PBEsol+DMFT at 600 K with a fixed double counting run on Co₂₁Sn₂B₆ (Fm3̄m, #225) finished: spectral weight on magnetic ions normalised to the total at the poorer edge of the DMFT energy gap, assigned 0 if there is no gap or a broad band sets it = 0.00 %, average long-lived magnetic moment of the Co atoms from DMFT = 0.43 μB
PBEsol+DMFT at 600 K with a fixed double counting run on epsilon-niobium nitride (P6₃/mmc, #194) finished: spectral weight on magnetic ions normalised to the total at the poorer edge of the DMFT energy gap, assigned 0 if there is no gap or a broad band sets it = 0.00 %